TaCrNi6 [No. 25] was studied in DFT (PBEsol), where its unit-cell volume equals 90.00 Å³, its number of formula units Z equals 1 and its volume per atom equals 11.25 Å³.
Within r2SCAN+rVV10, Rb2CuTaS4 [No. 70] is found to have a unit-cell volume of 1758 Å³ and a number of formula units Z of 8.
Within MACE-MPA-0 (machine-learned potential), AuCuAl [No. 156] is found to have a unit-cell volume of 45.04 Å³ and a number of atoms in the cell of 3.
MnFePd3Pt3 [No. 10] was studied in DFT (PBEsol), where its unit-cell volume (Z = 1) equals 114.1 Å³.